First-principles data

C$_4$H$_{12}$Cl$_2$CuN$_{20}$ (space group P4nc) by HSE06 -> calculated energy band gap 3.74 eV
YFe2I8 (space group C2/m) by r2SCAN+U+rVV10 -> calculated energy band gap 0.43 eV